Simulation summary

formula  space group  method  result
HfSe₂I₂  C2/m  r²SCAN+D3(BJ)  volume of the unit cell (Z = 4) 646.6 Å³; volume per atom 32.33 Å³
V₈Mg₂Li₅NaB₁₈F₂  P3m1  r²SCAN  volume of the unit cell 360.0 Å³; number of formula units Z 1
Al₅RuW₂  P4/mmm  r²SCAN  volume of the unit cell 118.2 Å³; number of formula units Z 1
Cu₂Ca₂AsSb  P6̄m2  MS-PBEl  volume of the unit cell 132.3 Å³; number of formula units Z 1
ScSbGa₂O₆  Pcc2  PBEsol  volume of the unit cell 251.6 Å³; number of formula units Z 2
Sc₄SeBr₆  Pbam  r²SCAN+rVV10  volume of the unit cell 620.6 Å³; number of formula units Z 2
Mo  Im-3m  EAM (force field)  volume of the unit cell (2 atoms) 31.26 Å³
InTeCl  P21/c  r²SCAN+rVV10  volume of the unit cell 741.8 Å³; number of formula units Z 8
Fr₃HCl₂  P3̄m1  HSE06  volume of the unit cell (6 atoms) 257.1 Å³
SbOBr  P21  r²SCAN+D4  volume of the unit cell 134.2 Å³; number of atoms in the cell 6
CuGe  P2₁3  PBEsol  volume of the unit cell 116.4 Å³; number of formula units Z 4
MgCN₂ (magnesium cyanamide)  R3̄m  SevenNet-0 (machine-learned potential)  volume of the unit cell (hexagonal axes) 134.4 Å³; number of atoms in the cell 12
KH₂NiPO₅  Pmn2₁  r²SCAN  volume of the unit cell 214.0 Å³; number of atoms in the cell 20
beta-mercury sulfide  -  r²SCAN+D3(BJ)  volume of the unit cell (Z = 4) 206.0 Å³
Ti₄SiC₂As  P6̄m2  r²SCAN+SOC  volume of the unit cell (8 atoms) 104.7 Å³
InPt  P6₃/mmc  PBEsol  volume of the unit cell (4 atoms) 80.12 Å³; volume per atom 20.03 Å³
ZnAu₃Ca₂  Cm  r²SCAN  volume of the unit cell 260.4 Å³; number of atoms in the cell 12
MgSnN₂ (magnesium tin nitride)  P3m1  PET-OMAD-S (machine-learned potential)  volume of the unit cell 56.18 Å³; number of formula units Z 1
AlGaSc₂N₄  P3m1  SevenNet-l3i5 (machine-learned potential)  volume of the unit cell 103.0 Å³; number of atoms in the cell 8; volume per atom 12.88 Å³
ZnCdNa₂F₆  Fm3̄m  PET-MAD-S 1.6 (machine-learned potential)  volume of the unit cell (40 atoms) 574.7 Å³
SnZrMn₂O₆  R3  LDA+U  volume of the unit cell (hexagonal axes, 30 atoms) 352.6 Å³
BiScBa₂O₆  R3̄  WC  volume of the unit cell (hexagonal axes) 444.3 Å³; number of atoms in the cell 30
Fe2Se3  C2/m  r²SCAN  volume of the unit cell (20 atoms) 394.8 Å³
SnBaSb₂  I4/mcm  r²SCAN  volume of the unit cell 548.3 Å³; number of atoms in the cell 16; volume per atom 34.27 Å³